{"compound": "ReO3-type UO3", "method": "SevenNet-0 (machine-learned potential)", "cell volume V [Å³]": 72.14, "number of atoms in the cell": 4}
{"compound": "IrH2F6", "space_group": "P21/c, no. 14", "method": "r2SCAN+rVV10", "cell volume V (18 atoms) [Å³]": 192.2}
{"compound": "LiTi2Ir", "space_group": "P4/nmm, no. 129", "method": "PBEsol", "cell volume V (Z = 2) [Å³]": 129.5}
{"compound": "La3BeCrS7", "space_group": "P63, no. 173", "method": "r2SCAN", "cell volume V [Å³]": 536.9, "number of formula units Z": 2, "volume per atom [Å³]": 22.37}
{"compound": "2H-SnS2", "space_group": "P-3m1, no. 164", "method": "rVV10", "cell volume V (3 atoms) [Å³]": 70.76}
{"compound": "Li4HCl3", "space_group": "Pm-3m, no. 221", "method": "PBEsol", "cell volume V (Z = 1) [Å³]": 119.4, "volume per atom [Å³]": 14.92}
{"compound": "InVP2Cl2", "space_group": "Pm, no. 6", "method": "PBE+D3(BJ)", "cell volume V [Å³]": 121.8, "number of formula units Z": 1}
{"compound": "Cs3BO3", "space_group": "P63/m, no. 176", "method": "r2SCAN+rVV10", "cell volume V [Å³]": 320.7, "number of formula units Z": 2, "volume per atom [Å³]": 22.91}
{"compound": "CaLu2Se4", "space_group": "C2/m, no. 12", "method": "HSEsol", "cell volume V [Å³]": 378.0, "number of atoms in the cell": 14}
{"compound": "PdCr2O6", "space_group": "Pnnm", "method": "r2SCAN", "cell volume V (Z = 2) [Å³]": 184.3}
{"compound": "AsSe4SF", "space_group": "P1, no. 1", "method": "rVV10", "cell volume V [Å³]": 175.9, "number of formula units Z": 1}
{"compound": "Nb3Ta2Mo2", "space_group": "R-3m, no. 166", "method": "r2SCAN+SOC", "cell volume V (hexagonal axes, 21 atoms) [Å³]": 361.5}
{"compound": "Ba4Cu3Ge20", "space_group": "Pm-3n", "method": "revTPSS", "cell volume V (54 atoms) [Å³]": 1201, "volume per atom [Å³]": 22.24}
{"compound": "TaVW2C3", "space_group": "R3m, no. 160", "method": "PBEsol", "cell volume V (hexagonal axes) [Å³]": 231.3, "number of formula units Z": 3}
{"compound": "NbWV2O8", "space_group": "Cmm2", "method": "PBEsol", "cell volume V [Å³]": 253.3, "number of formula units Z": 2, "volume per atom [Å³]": 10.55}
{"compound": "TiTa2Cr", "space_group": "P4/mmm, no. 123", "method": "MACE-MPA-0 (machine-learned potential)", "cell volume V [Å³]": 65.09, "number of formula units Z": 1, "volume per atom [Å³]": 16.27}
{"compound": "Zn4Hf4Bi3Sb", "space_group": "I4mm", "method": "PBEsol", "cell volume V [Å³]": 513.2, "number of formula units Z": 2}
{"compound": "MoP", "space_group": "P-6m2", "method": "LDA", "cell volume V (2 atoms) [Å³]": 27.94}
{"compound": "CaGaSn4", "space_group": "Immm, no. 71", "method": "PET-OMat-S (machine-learned potential)", "cell volume V (12 atoms) [Å³]": 326.6, "volume per atom [Å³]": 27.22}
{"compound": "Ag4Br3I", "space_group": "I-42m", "method": "r2SCAN", "cell volume V [Å³]": 506.7, "number of atoms in the cell": 16}
{"compound": "ilmenite-type CaPbO3", "space_group": "R-3", "method": "LDA", "cell volume V (hexagonal axes) [Å³]": 424.4, "number of formula units Z": 6}
{"compound": "VWO4", "space_group": "P-1, no. 2", "method": "r2SCAN+U", "cell volume V [Å³]": 130.4, "number of formula units Z": 2, "volume per atom [Å³]": 10.87}
{"compound": "MnGeO4", "space_group": "Cmmm, no. 65", "method": "HSE06", "cell volume V [Å³]": 110.4, "number of atoms in the cell": 12}
{"compound": "NaAcPH", "space_group": "P4/nmm, no. 129", "method": "r2SCAN", "cell volume V [Å³]": 167.6, "number of formula units Z": 2}
{"compound": "BaPb3S4", "space_group": "Cmmm", "method": "r2SCAN+rVV10", "cell volume V [Å³]": 444.6, "number of formula units Z": 2}
{"compound": "Ta5MoPt10", "space_group": "Immm, no. 71", "method": "PBEsol", "cell volume V (Z = 2) [Å³]": 497.7}
{"compound": "bcc V", "method": "r2SCAN", "cell volume V (2 atoms) [Å³]": 26.52, "volume per atom [Å³]": 13.26}
{"compound": "LaRh6GeSb3", "space_group": "P-6m2, no. 187", "method": "r2SCAN", "cell volume V [Å³]": 194.9, "number of formula units Z": 1}
{"compound": "TiAl3-type VPt3", "method": "r2SCAN", "remark": "doubtful", "cell volume V (Z = 2) [Å³]": 117.8}
{"compound": "Rb2BiCl3F2", "space_group": "Pm", "method": "r2SCAN+rVV10", "cell volume V (Z = 2) [Å³]": 407.2}
{"compound": "ordered Cs0.5Rb0.5CuBr0.5Cl1.5", "space_group": "Cm, no. 8", "method": "PBEsol+D3(BJ)", "cell volume V (16 atoms) [Å³]": 404.3, "volume per atom [Å³]": 25.27}
{"compound": "Ba3CuAg2O6", "space_group": "C2/m, no. 12", "method": "PBEsol", "cell volume V [Å³]": 378.3, "number of formula units Z": 2}